Simulation summary

According to r2SCAN, SrAgIn4 (space group Cmcm, orthorhombic) has an electric field gradient Vzz at Sr of 2.53 ×10²¹ V/m², a ηQ(Sr) of 0.02, a magnitude of the Sr quadrupole coupling constant of 18.6 MHz, a position of the highest-frequency peak in the strontium NQR spectrum of 3.11 MHz, an electric field gradient Vzz at Ag of 0.49 ×10²¹ V/m² and a ηQ(Ag) of 0.29.